crystal, space group, method, CIELAB lightness L*, "CIELAB a* (+ red, − green)", b* (CIELAB color), CIELAB chroma C*
Sc3ZrCu2, #99, r2SCAN meta-GGA, 80, -2, 7, 7